Computed values

Q: What does DFT (r2SCAN) give for the (0001) face of Fe5Co [P-3m1, trigonal] (Fe-terminated, with Fe and Fe beneath)?
A: The electron work function is 3.73 eV.

Task: estimate the DFT (r2SCAN) result for Hf3CPN [P-3m1].
Answer: magnitude of the N quadrupole coupling constant 0.212 MHz and highest zero-field quadrupole resonance frequency of the N nuclei 0.159 MHz

Task: estimate the hybrid DFT (HSE06) result for a random alloy of MgSi0.75Ge0.25P2 [I-42d].
Answer: calculated band-gap energy (incl. SOC) 2.01 eV and calculated bowing parameter b of the energy gap 0.08 eV

Q: What does DFT (r2SCAN) give for ordered Mg0.5Cd0.5Se0.5S0.5 [Pmm2, orthorhombic]?
A: The lowest ω_opt(Γ) (< 0 if imaginary) is 45.63 cm-1.

Q: What does hybrid DFT (HSE06) give for AlB2N3 [P63mc, hexagonal] (4 GPa)?
A: The calculated Eg (direct) is 6.709 eV.

Q: What does DFT (r2SCAN) give for Ba2Fe2OSe2F2 [I4/mmm, tetragonal] (300 K)?
A: The third-order force as a percentage of the second-order force for classical thermal displacements is 21, the 4ph percentage of the scattering rate of heat-carrying modes is 15 and the Wigner coherence term as a percentage of total κL is 7.

Task: estimate the PBEsol, with HSE06's band energies result for SrMg2P2 [P-3m1].
Answer: μ(m*_DOS/m0)^(3/2) for holes 59 cm2/V·s and μh ⊥ c (tetragonal, trigonal or hexagonal) 48 cm2/V·s

Task: estimate the hybrid DFT (HSE06) result for the (010) face of Pd3Sb2 [Ibam, orthorhombic] (film 5.4 angstroms in thickness) (remark: doubtful: it includes the strain energy of another functional's geometry).
Answer: specific surface energy 0.62 J/m²